Simulation summary

AgAs3La2Pt4 in P-4m2 | DFT-r2SCAN | number of electrons in occupied 4d states per Ag atom: 9.8 | occupied Ag 4d band center relative to the Fermi level: -5.07 eV | number of electrons in occupied 4s states per As atom: 1.6 | occupied As 4s band center relative to the Fermi level: -11.94 eV | number of electrons in occupied 4p states per As atom: 3.6 | occupied As 4p band center relative to the Fermi level: -4.46 eV
Nd2S5U in Pnma | DFT-r2SCAN | number of electrons in occupied 5d states per Nd atom: 1.8 | number of electrons in occupied 6d states per U atom: 2.4 | number of electrons in occupied 5f states per U atom: 2.8 | VBM-referenced center of mass of the occupied U 5f partial DOS: -1.02 eV | number of electrons in occupied 3p states per S atom: 4.6 | VBM-referenced center of mass of the occupied S 3p partial DOS: -3.18 eV
AuGa2Zn5 in Cm | DFT-r2SCAN | number of electrons in occupied 5d states per Au atom: 9.7 | occupied Au 5d band center relative to the Fermi level: -5.17 eV | number of electrons in occupied 3d states per Zn atom: 10 | occupied Zn 3d band center relative to the Fermi level: -7.77 eV | number of electrons in occupied 4s states per Ga atom: 1.6 | occupied Ga 4s band center relative to the Fermi level: -6.53 eV
BaNiZn11 in C2/m | DFT-r2SCAN | number of electrons in occupied 5p states per Ba atom: 6.0 | occupied Ba 5p band center relative to the Fermi level: -13.13 eV | number of electrons in occupied 3d states per Ni atom: 9.1 | occupied Ni 3d band center relative to the Fermi level: -1.72 eV | number of electrons in occupied 3d states per Zn atom: 10 | occupied Zn 3d band center relative to the Fermi level: -7.59 eV